* NaSr3RuO6 (sodium strontium ruthenium oxide) [#167], Mn atom occupying a Ru lattice site, 1 of 4 replaced: PBEsol+DMFT (remark: not the ground state) long-time d-shell moment in the paramagnet (maximum over sites) 3.001 Bohr magnetons, instantaneous d-shell moment (maximum over sites) 3.224 Bohr magnetons
* Fe2Pt intermetallic [#141], (001) surface plane, film thickness 11.3 Å: PBEsol+DMFT long-time d-shell moment in the paramagnet (maximum over sites) 2.623 Bohr magnetons, instantaneous d-shell moment (maximum over sites) 2.836 Bohr magnetons